formula	symmetry	theory	result
CuAc4LiO8	Cmmm, #65	DFT (r2SCAN)	elastic constant (C11) 227 GPa; elastic constant (C12) 66.7 GPa; elastic constant (C13) 51.3 GPa; elastic constant (C22) 199 GPa; elastic constant (C23) 67.9 GPa; elastic constant (C33) 226 GPa
BaIn2Te2S2	Cccm	r²SCAN+rVV10	elastic constant (C44) 9.2 GPa; elastic constant (C55) 18.0 GPa; elastic constant (C66) 16.2 GPa
AlBiS2	C2/c, #15	DFT (r2SCAN)	elastic constant (C44) 39.3 GPa; elastic constant (C55) 11.7 GPa; elastic constant (C66) 8.9 GPa; elastic constant (C15) 24.4 GPa; elastic constant (C25) -8.1 GPa; elastic constant (C35) -8.4 GPa
Sn4TeSe4	I4/m, #87	r²SCAN+rVV10	elastic constant (C16) -11.5 GPa
PdSc3Si3	C2/m, #12	DFT (r2SCAN)	elastic constant (C44) 83.6 GPa; elastic constant (C55) 70.0 GPa; elastic constant (C66) 79.1 GPa; elastic constant (C15) 3.7 GPa; elastic constant (C25) 1.8 GPa; elastic constant (C35) 5.1 GPa
W3Zr2Si4	P21/c, #14	DFT (r2SCAN)	elastic constant (C44) 97.3 GPa; elastic constant (C55) 105 GPa; elastic constant (C66) 128 GPa; elastic constant (C15) -3.0 GPa; elastic constant (C25) -2.1 GPa; elastic constant (C35) 12.3 GPa
Rh6HfGe4	P-6m2, #187	DFT (r2SCAN)	elastic constant (C11) 298 GPa; elastic constant (C12) 145 GPa; elastic constant (C13) 181 GPa; elastic constant (C33) 277 GPa; elastic constant (C44) 87.2 GPa
Ge4Se9	Pca21	r²SCAN+rVV10 and r²SCAN	elastic constant (C11) 54.7 GPa; elastic constant (C12) 9.2 GPa; elastic constant (C13) 3.0 GPa; elastic constant (C22) 47.7 GPa; elastic constant (C23) 4.8 GPa; elastic constant (C33) 15.5 GPa